Simulation summary

r2SCAN+rVV10 predicts that Aurivillius-phase CaBi₂Nb₂O₉ has a conventional cell volume of 735.8 Å³, a number of atoms in the cell of 56 and a volume per atom of 13.14 Å³.
r²SCAN gives Ca2PtCuN (P4/mmm) a conventional cell volume (5 atoms) of 88.15 Å³ and a volume per atom of 17.63 Å³.
r2SCAN+rVV10 predicts that NaBaP (F-43m) has a cell volume V of 388.8 Å³, a number of atoms in the cell of 12 and a volume per atom of 32.40 Å³.
GGA-PBEsol gives ScInSe₂ (Cm) a unit cell volume of 194.1 Å³ and a number of formula units Z of 2.
r²SCAN predicts that V₄Pt (R-3m) has a unit cell volume (hexagonal axes, Z = 3) of 202.6 Å³.
PET-OMat-S (machine-learned potential) predicts that SnSi₃ (Pmmn) has a unit cell volume of 190.3 Å³ and a number of formula units Z of 2.
r²SCAN gives YPdCu (Cmcm) a volume of the conventional unit cell (12 atoms) of 223.7 Å³.
r²SCAN predicts that Ca₆PdZn₂ (Immm) has a cell volume V of 1075 Å³, a number of atoms in the cell of 36 and a volume per atom of 29.85 Å³.